Compound, Space group, Method, Result
PdPt2Cu9, P4/mmm, DFT-r2SCAN, "resistivity × MFP, worst axis 9.36 ×10⁻¹⁶ Ω m²"
Bi₂PdPt₇Sb₂, "I4/mmm, No. 139", DFT-r2SCAN, "resistivity × MFP, worst axis 33.7 ×10⁻¹⁶ Ω m²"
Cu3Zn2Al, Cmmm, DFT-r2SCAN, "resistivity × MFP, worst axis 10.0 ×10⁻¹⁶ Ω m²"
CuGa₂Mg₃Rh₃, "P6̄2m, No. 189", DFT-r2SCAN, "resistivity × MFP, worst axis 15.7 ×10⁻¹⁶ Ω m²"
Ti3WGa2, P4/mmm, DFT-r2SCAN, "resistivity × MFP, worst axis 45.1 ×10⁻¹⁶ Ω m²; spin polarization of the current -7 %"
AlIrNbNi, "I4̄m2, No. 119", DFT-r2SCAN, "resistivity × MFP, worst axis 126 ×10⁻¹⁶ Ω m²; spin polarization of the current -1 %"
CuPd2Te4, C2/m, DFT-r2SCAN, "resistivity × MFP, worst axis 14.5 ×10⁻¹⁶ Ω m²"
Mo2Rh6Pt, C2/m, DFT-r2SCAN, "resistivity × MFP, worst axis 12.7 ×10⁻¹⁶ Ω m²"
BFe₂, "Fddd, No. 70", DFT-r2SCAN, "resistivity × MFP, worst axis 18.0 ×10⁻¹⁶ Ω m²; spin polarization of the current 38 %"
Al₄Au₃La₂Sc, "P4̄m2, No. 115", DFT-r2SCAN, "resistivity × MFP, worst axis 32.6 ×10⁻¹⁶ Ω m²"
AuPd₈Ti₂, "C2/m, No. 12", DFT-r2SCAN, "resistivity × MFP, worst axis 17.3 ×10⁻¹⁶ Ω m²"
AuCoNb₂, "P4/mmm, No. 123", DFT-r2SCAN, "resistivity × MFP, worst axis 15.9 ×10⁻¹⁶ Ω m²"
Al₅Mg, "P1, No. 1", DFT-r2SCAN, "resistivity × MFP, worst axis 7.00 ×10⁻¹⁶ Ω m²"
InSe₃Y₄, "Cmmm, No. 65", r2SCAN+rVV10, "resistivity × MFP, worst axis 27.1 ×10⁻¹⁶ Ω m²"
In₂NiRu, "P4/mmm, No. 123", DFT-r2SCAN, "resistivity × MFP, worst axis 18.0 ×10⁻¹⁶ Ω m²"
Ba₂LaS₄Y, "P2/m, No. 10", r2SCAN+rVV10, "resistivity × MFP, worst axis 21.7 ×10⁻¹⁶ Ω m²"
Al₄NiY, "Cmcm, No. 63", DFT-r2SCAN, "resistivity × MFP, worst axis 33.6 ×10⁻¹⁶ Ω m²"
NSnSr₃, "Cmmm, No. 65", r2SCAN+rVV10, "resistivity × MFP, worst axis 200 ×10⁻¹⁶ Ω m²"
FeSb, "Pmma, No. 51", r2SCAN+rVV10, "resistivity × MFP, worst axis 25.7 ×10⁻¹⁶ Ω m²; spin polarization of the current 46 %"
Pd₂Si₂Sr, "I4/mmm, No. 139", DFT-r2SCAN, "resistivity × MFP, worst axis 11.9 ×10⁻¹⁶ Ω m²"
BaAuGa3, Cmcm, DFT-r2SCAN, "resistivity × MFP, worst axis 21.4 ×10⁻¹⁶ Ω m²"
Sc₅Se₄Zn, "I4/m, No. 87", DFT-r2SCAN, "resistivity × MFP, worst axis 34.3 ×10⁻¹⁶ Ω m²"
NbPt₄Rh₄, "I4/mmm, No. 139", DFT-r2SCAN, "resistivity × MFP, worst axis 8.27 ×10⁻¹⁶ Ω m²"
Sc3Ni3Zn8, Immm, DFT-r2SCAN, "resistivity × MFP, worst axis 23.5 ×10⁻¹⁶ Ω m²"
NiPdS₄, "C2/c, No. 15", r2SCAN+rVV10, "resistivity × MFP, worst axis 513 ×10⁻¹⁶ Ω m²"
GaSnZn₂, "I4̄2d, No. 122", DFT-r2SCAN, "resistivity × MFP, worst axis 48.8 ×10⁻¹⁶ Ω m²"
BGaIr, "Cmcm, No. 63", DFT-r2SCAN, "resistivity × MFP, worst axis 25.9 ×10⁻¹⁶ Ω m²"
Au2Zn, I4/mmm, DFT-r2SCAN, "resistivity × MFP, worst axis 9.60 ×10⁻¹⁶ Ω m²"
FeNi, "Cm, No. 8", DFT-r2SCAN, "resistivity × MFP, worst axis 12.9 ×10⁻¹⁶ Ω m²; spin polarization of the current 78 %"
GdAl3C3, P63/mmc, DFT-r2SCAN, "resistivity × MFP, worst axis 307 ×10⁻¹⁶ Ω m²; spin polarization of the current 100 %"
AgHfSc₄, "P4/mmm, No. 123", DFT-r2SCAN, "resistivity × MFP, worst axis 68.1 ×10⁻¹⁶ Ω m²"
Y2Mn2Ge2C, C2/m, DFT-r2SCAN, "resistivity × MFP, worst axis 131 ×10⁻¹⁶ Ω m²"